When CaEu2Al2Ge4 (C2/m) is calculated with r2SCAN, the energy of formation is -0.6 eV/atom.
When orthorhombic La₄InSnN (Cmcm, #63) is calculated with r2SCAN, the energy of formation is -1.0 eV/atom.
We ran r2SCAN+rVV10 on tetragonal MgP₂ (P4₁2₁2, #92) and found that its energy of formation is -0.5 eV/atom.
When YFeO3 (P63/mmc) is calculated with r2SCAN+U, the energy of formation is -2.8 eV/atom.